1. CaPtAuAl2 in No. 107: DFT (r2SCAN) (remark: metallic, and in good metals electrons carry most of the heat) bulk modulus divided by modulus of rigidity 3.61, longitudinal speed of sound 3.99 km/s, transverse speed of sound 1.79 km/s, average speed of sound 2.02 km/s, T_Debye 224 K, minimum lattice thermal conductivity 0.58 W m-1 K-1
2. Tb2Ni2Zn in No. 71: DFT (r2SCAN) (remark: metallic, and in good metals electrons carry most of the heat) bulk modulus divided by modulus of rigidity 2.83, longitudinal speed of sound 3.90 km/s, transverse speed of sound 1.91 km/s, average speed of sound 2.14 km/s, T_Debye 243 K, minimum lattice thermal conductivity 0.62 W m-1 K-1
3. Cs3Sb2Br9 in No. 164: r²SCAN+rVV10 bulk modulus divided by modulus of rigidity 1.85, longitudinal speed of sound 2.48 km/s, transverse speed of sound 1.39 km/s, average speed of sound 1.55 km/s, T_Debye 139 K, minimum lattice thermal conductivity 0.27 W m-1 K-1
4. GeV2O6 in P-1: r²SCAN+U bulk modulus divided by modulus of rigidity 2.21, longitudinal speed of sound 7.14 km/s, transverse speed of sound 3.79 km/s, average speed of sound 4.24 km/s, T_Debye 579 K, minimum lattice thermal conductivity 1.7 W m-1 K-1
5. Ti4VGa3 in I4/mcm: DFT (r2SCAN) (remark: metallic, and in good metals electrons carry most of the heat) bulk modulus divided by modulus of rigidity 1.61, longitudinal speed of sound 6.26 km/s, transverse speed of sound 3.65 km/s, average speed of sound 4.05 km/s, T_Debye 480 K, minimum lattice thermal conductivity 1.2 W m-1 K-1
6. PdPt3Se8 in No. 166: r²SCAN+rVV10 bulk modulus divided by modulus of rigidity 1.97, longitudinal speed of sound 2.89 km/s, transverse speed of sound 1.59 km/s, average speed of sound 1.77 km/s, T_Debye 187 K, minimum lattice thermal conductivity 0.42 W m-1 K-1
7. EuC2 in No. 139: DFT (r2SCAN) bulk modulus divided by modulus of rigidity 1.92, longitudinal speed of sound 4.10 km/s, transverse speed of sound 2.27 km/s, average speed of sound 2.53 km/s, T_Debye 295 K, minimum lattice thermal conductivity 0.74 W m-1 K-1
8. SrMg2As2 in P-3m1: r²SCAN+rVV10 bulk modulus divided by modulus of rigidity 1.32, longitudinal speed of sound 5.30 km/s, transverse speed of sound 3.26 km/s, average speed of sound 3.59 km/s, T_Debye 367 K, minimum lattice thermal conductivity 0.77 W m-1 K-1